crystal & space group & system & method & remark & result \\
\hline
SrRhTeO6 & P312 & - & r2SCAN & - & nearest neighbours (Te–O) 1.94 Å; nearest neighbours (Rh–O) 1.99 Å; nearest neighbours (Sr–O) 2.53 Å \\
ZnHfTeO$_{6}$ & P$\bar{3}$1c & - & r2SCAN & - & energy above hull 149 meV/atom; cohesive energy 5.01 eV/atom; density 7.28 g/cm³; formation energy with spin-orbit coupling -1.983 eV/atom \\
Sc$_{2}$Cu$_{3}$Zn & P$\bar{3}$m1 & using the Sc$_{2}$Ir$_{3}$Zn cell parameters & HSE06 & - & calculated band gap 0.00 eV \\
Y$_{2}$ThRu$_{3}$ & P$\bar{3}$m1 & - & r2SCAN & - & absorption of a small sphere in water (400 to 700 nm) 14 μm²/μm³; absorption of a small sphere in water (700 to 1350 nm) 6.8 μm²/μm³ \\
LaTaO$_{4}$ (lanthanum tantalate) & I4$_{1}$/a & (001) in-plane biaxial strain of +2.4% & SCAN+rVV10 & - & energy relative to the unstrained cell 11.54 meV/atom; mean in-plane stress, positive in tension 5.529 GPa \\
Pb$_{2}$CdTeO$_{6}$ & Fm$\bar{3}$m & - & PBEsol & - & lowest optical phonon at the zone centre (negative if imaginary) -192.7 cm⁻¹; mean electronic relative permittivity 6.106; long-wavelength refractive index (mean over directions) 2.471; birefringence (extraordinary less ordinary index) 0.000 \\
CsRbNbI$_{6}$ & C2 & - & r2SCAN+rVV10 & - & magnetisation 0.027 T \\
Ru$_{3}$PdGa$_{4}$ & Pmmm & - & r2SCAN & - & resistivity times mean free path along worst axis 16.9 ×10⁻¹⁶ Ω m² \\
ScTiCu$_{4}$Al$_{2}$ & P4/mmm & - & r2SCAN & - & electrons per atom (filled shells, Sc 3d) 2.1; band centre from the Fermi level (filled shells, Sc 3d) -2.42 eV; electrons per atom (filled shells, Ti 3d) 3.1; band centre from the Fermi level (filled shells, Ti 3d) -2.21 eV; electrons per atom (filled shells, Cu 3d) 9.7; band centre from the Fermi level (filled shells, Cu 3d) -3.75 eV \\
BaCaMgSbP & Cmc2$_{1}$ & - & r2SCAN+rVV10 & - & rms displacement at 298 K (Mg, a) 0.098 Å; rms displacement at 298 K (Mg, b) 0.099 Å; rms displacement at 298 K (Mg, c) 0.115 Å; rms displacement at 298 K (Sb, a) 0.092 Å; rms displacement at 298 K (Sb, b) 0.098 Å; rms displacement at 298 K (Sb, c) 0.098 Å \\
NiPdPtAu & P4mm & - & r2SCAN & - & colour CIELAB (L*) 85; colour CIELAB (a*) 1; colour CIELAB (b*) 5; colour CIELAB (C*) 6 \\
Nb2WMn & P4/mmm & - & r2SCAN & - & density 10.8 g/cm³ \\
HfZr$_{2}$N$_{3}$ & P$\bar{3}$m1 & - & PBEsol + SOC & - & resistivity at 300 K 12.0 μΩ cm \\
Y$_{2}$Pt$_{4}$InGa & P$\bar{3}$m1 & zinc replacing platinum (next to 3 Ga, 4 Pt and 4 Y), dopant: Zn, 25% & MS0 & - & density of states within about 0.4 eV of the Fermi level 0.398 states/eV per atom \\
HfCuAu & I4mm & - & r2SCAN & - & bulk modulus 160 GPa \\
BaSrCaWO$_{6}$ & P$\bar{1}$ & valence-band holes & HSE06 + SOC & The holes are so heavy that they may hop rather than move in bands, which the calculation assumes & Seebeck coefficient at 600 K (doping 1e+18 per cm³) 857 μV/K; Seebeck coefficient at 600 K (doping 1e+19 per cm³) 659 μV/K; Seebeck coefficient at 600 K (doping 1e+20 per cm³) 460 μV/K; Seebeck coefficient at 600 K (doping 1e+21 per cm³) 262 μV/K \\